Calculations on the (01$\bar{1}$2) rhombohedral Al$_2$B$_2$BaO$_7$ surface [R32, no. 155] (B termination above O) with r2SCAN yield a perpendicular relaxation of the outermost boron atoms away from the slab's central plane of -0.70 Å.
With r2SCAN+rVV10, we obtain for orthorhombic O$_2$PtRb$_3$ [Pnnm, no. 58] a ΔE$_f$ of -1.1 eV per atom.